Calculated properties

With r²SCAN, we obtain for Cu3P11 (Cm, no. 8) a max. EO coefficient r_ij of 1.80 pm/V, a maximum electro-optic figure of merit n³r of 79.0 pm/V and a largest electro-optic n³r normalised to the permittivity along the field of 6.20 pm/V.

Calculations on Al2ZnSe3S (P1, no. 1) with r²SCAN yield a max. EO coefficient r_ij of 2.36 pm/V, a maximum electro-optic figure of merit n³r of 29.8 pm/V and a largest electro-optic n³r normalised to the permittivity along the field of 3.61 pm/V.

Calculations on InAgGeSe4 (I-4, no. 82) with r2SCAN and r2SCAN+rVV10 yield a max. EO coefficient r_ij of 6.58 pm/V, a maximum electro-optic figure of merit n³r of 145 pm/V and a largest electro-optic n³r normalised to the permittivity along the field of 13.7 pm/V.

Calculations on In3ZrF7 (P1) with r2SCAN and r2SCAN+rVV10 yield a max. EO coefficient r_ij of 18.8 pm/V, a maximum electro-optic figure of merit n³r of 168 pm/V and a largest electro-optic n³r normalised to the permittivity along the field of 7.01 pm/V.